First-principles data

r2SCAN predicts that Mg2Si5N8 (Cc) has an average on-site harmonic force constant for magnesium of 137 N/m, an average on-site harmonic force constant for silicon of 588 N/m and an average on-site harmonic force constant for nitrogen of 418 N/m. r2SCAN predicts that KNaMg2Si4O10F2 (C2/m) has an average on-site harmonic force constant for potassium of 20 N/m, an average on-site harmonic force constant for sodium of 112 N/m, an average on-site harmonic force constant for magnesium of 206 N/m, an average on-site harmonic force constant for silicon of 751 N/m, an average on-site harmonic force constant for oxygen of 360 N/m and an average on-site harmonic force constant for fluorine of 105 N/m.